DFT results

| formula | space group | system | theory | volumetric heat capacity at constant volume [MJ/(m³ K)] |
|---|---|---|---|---|
| CaMg2(PO4)2 | P-3 | temp. 600 K | r2SCAN | 2.68 |